GGA-PBEsol predicts that Sc5GeS4 (I4/m) has an average DOS within approximately ±0.2 eV of the Fermi level of 0.417 states/eV per atom.

GGA-PBEsol predicts that rhombohedral Al2AsP (R-3m) (ε_biax = +2.4% in the (0001) plane, all other strains zero) has an average DOS within approximately ±0.2 eV of the Fermi level of 0.357 states/eV per atom, an E(ε) − E(0) of 12.80 meV per atom and a half-trace of the in-plane stress tensor (compression negative) of 4.713 GPa.

AM05 gives MgV2B6 (P6/mmm) an average DOS within approximately ±0.2 eV of the Fermi level of 0.255 states/eV per atom.

r2SCAN meta-GGA gives monoclinic Si6TaTiZr (P2) an average DOS within approximately ±0.2 eV of the Fermi level of 0.278 states/eV per atom.

r2SCAN meta-GGA predicts that the (1 1 0) tetragonal Cu5ScY4 surface (P4/mmm) (9.6 Å thick layer) has an average DOS within approximately ±0.2 eV of the Fermi level of 0.871 states/eV per atom.

LAK predicts that trigonal LaMgNi2P2 (P-3m1) has an average DOS within approximately ±0.2 eV of the Fermi level of 0.472 states/eV per atom.

GGA-PBEsol gives HfSc2PdCu2Zn3 (Amm2) (+0.75% biaxial strain in the (001) plane) an average DOS within approximately ±0.2 eV of the Fermi level of 0.751 states/eV per atom, an E(ε) − E(0) of 0.901 meV per atom and a half-trace of the in-plane stress tensor (compression negative) of 1.123 GPa.

r2SCAN+SOC predicts that orthorhombic Au6LuY (Pmm2) has an average DOS within approximately ±0.2 eV of the Fermi level of 0.328 states/eV per atom.

WC predicts that orthorhombic MgPd3 (Pmmn) has an average DOS within approximately ±0.2 eV of the Fermi level of 0.706 states/eV per atom.

TPSS predicts that rhombohedral Ge2IrNiSi2 (R-3m) has an average DOS within approximately ±0.2 eV of the Fermi level of 0.314 states/eV per atom.

MGGAC gives trigonal AgIn3La2 (P3m1) an average DOS within approximately ±0.2 eV of the Fermi level of 0.187 states/eV per atom.

TM gives BaPdGa6 (P4/mmm) (remark: doubtful) an average DOS within approximately ±0.2 eV of the Fermi level of 0.355 states/eV per atom.

r2SCAN meta-GGA gives the (001) surface of Zr2Sn (Pnma) (13.7 Å film) an average DOS within approximately ±0.2 eV of the Fermi level of 0.861 states/eV per atom.

DFT-LDA gives tetragonal P2ScTi2Zr (I4mm) an average DOS within approximately ±0.2 eV of the Fermi level of 0.756 states/eV per atom.

SOGGA gives tetragonal FeHgPt2 (P4/mmm) (fixed FePt2Zn cell) an average DOS within approximately ±0.2 eV of the Fermi level of 0.533 states/eV per atom, a Fermi velocity averaged over the Fermi surface of 5.344 10⁵ m/s, a DOS spin polarization near EF of -41.87 % and a largest atomic spin magnetic moment of 2.777 μB.

r2SCAN+rVV10 gives RhSn2 (Fm-3m) (on the lattice of PtSn2) an average DOS within approximately ±0.2 eV of the Fermi level of 0.394 states/eV per atom and a Fermi velocity averaged over the Fermi surface of 8.474 10⁵ m/s.

SG4 predicts that orthorhombic Ge2SeTe2 (Cmc2_1) has an average DOS within approximately ±0.2 eV of the Fermi level of 0.395 states/eV per atom.

HSE06 hybrid DFT predicts that tetragonal B2Ni2Zr (I4/mmm) has an average DOS within approximately ±0.2 eV of the Fermi level of 0.381 states/eV per atom.

DFT-LDA predicts that tetragonal CuMgZn2 (P4/mmm) has an average DOS within approximately ±0.2 eV of the Fermi level of 0.231 states/eV per atom and a Fermi velocity averaged over the Fermi surface of 11.70 10⁵ m/s.

r2SCAN meta-GGA gives orthorhombic Ge2Sc (Cmcm) ((001) plane strained biaxially by -2.4%) an average DOS within approximately ±0.2 eV of the Fermi level of 0.351 states/eV per atom, an E(ε) − E(0) of 11.26 meV per atom and a half-trace of the in-plane stress tensor (compression negative) of -4.314 GPa.

GGA-PBEsol predicts that orthorhombic Al2AsIn2N3 (Pmm2) (fixed Ga2Al2N3As cell) has an average DOS within approximately ±0.2 eV of the Fermi level of 0.114 states/eV per atom.

optPBE-vdW predicts that monoclinic Lu3Sb2Te2Y (Cm) has an average DOS within approximately ±0.2 eV of the Fermi level of 0.423 states/eV per atom.

HSE06 hybrid DFT predicts that LaPdGeC (P4/nmm) has an average DOS within approximately ±0.2 eV of the Fermi level of 0.300 states/eV per atom.

GGA-PBEsol gives tetragonal AuCo2In (P4/mmm) an average DOS within approximately ±0.2 eV of the Fermi level of 1.288 states/eV per atom, a Fermi velocity averaged over the Fermi surface of 1.757 10⁵ m/s, a DOS spin polarization near EF of -78.48 %, a GH of 56.45 GPa, a Young's modulus E in the Hill approximation of 152.5 GPa and a C11 of 257.8 GPa.

revTPSS gives tetragonal NbRu4Ta3 (I4/mmm) (-0.8% uniaxial deformation along [110]) an average DOS within approximately ±0.2 eV of the Fermi level of 0.809 states/eV per atom.

HSE06 hybrid DFT gives HfZrCuIn (I4/mmm) (at 15 GPa) an average DOS within approximately ±0.2 eV of the Fermi level of 0.495 states/eV per atom.

GGA-PBEsol predicts that hexagonal Au3Pt (P-6m2) has an average DOS within approximately ±0.2 eV of the Fermi level of 0.367 states/eV per atom, a Fermi velocity averaged over the Fermi surface of 9.134 10⁵ m/s, a Drude plasma energy ħω_p averaged over directions of 7.186 eV, an intraband plasma energy for polarisation parallel to the basal plane of 7.490 eV, an unscreened plasma frequency along c of 6.535 eV and a ρ × λ (directional average) of 9.040 10⁻¹⁶ Ω m².

r2SCAN+D3(BJ)+SOC predicts that hexagonal C2SnZnZr4 (P-6m2) has an average DOS within approximately ±0.2 eV of the Fermi level of 0.526 states/eV per atom.

DFT-LDA predicts that PtRu (R-3m) has an average DOS within approximately ±0.2 eV of the Fermi level of 1.334 states/eV per atom and a Fermi velocity averaged over the Fermi surface of 4.541 10⁵ m/s.

r2SCAN+SOC gives the (1 1 0) cubic AuInSb surface (F-43m) (4.7 Å thick layer) an average DOS within approximately ±0.2 eV of the Fermi level of 0.449 states/eV per atom.

GGA-PBEsol gives tetragonal Co2Fe5Pd (I-4m2) ((001) plane strained biaxially by +1%) an average DOS within approximately ±0.2 eV of the Fermi level of 0.956 states/eV per atom, a DOS spin polarization near EF of -58.56 %, a largest atomic spin magnetic moment of 2.666 μB, an E(ε) − E(0) of 0.867 meV per atom and a half-trace of the in-plane stress tensor (compression negative) of 1.500 GPa.

BEEF-vdW predicts that tetragonal Rh3Ta2Y (P4/mmm) has an average DOS within approximately ±0.2 eV of the Fermi level of 1.070 states/eV per atom.